First-principles data

formula & symmetry & functional & Re ε_r at 633 nm wavelength & imaginary dielectric function ε_2(633 nm) \\
\hline
intermetallic AgZnGa4 & No. 13 & r²SCAN & -29 & 31 \\
Sr2PtGa3 & P63/mmc & r²SCAN & -3.1 & 16 \\
intermetallic Sr4GaSn3 & No. 25 & r²SCAN & 11 & 14 \\
YNi6Ge4 & P-6m2 & r²SCAN & 0.21 & 20 \\